cubic SrPd2(100) deposited on rhombohedral RbLaS2(10-14) by r2SCAN+rVV10 => minimum distance across the interface d$_{min}$ 2.34 Å, interface dipole potential 1.26 eV
Bi$_2$W$_2$O$_9$(100) in Pbcn, half a layer of O termination above O and W, from the bulk band edges by DFT (r2SCAN) => CBM depth below vacuum 5.46 eV
BaRhAs in P213 by r2SCAN+rVV10 => shortest Rh–As bond length 2.39 Å, shortest Ba–Rh bond length 3.13 Å
NiAlO$_2$ in C2/m by DFT (r2SCAN) => maximum local moment m$_{max}$ 0.85 μ_B, μ$_{0M}$ 0.00 T, energy of the lowest non-ferromagnetic order relative to the ferromagnetic state -18 meV per magnetic atom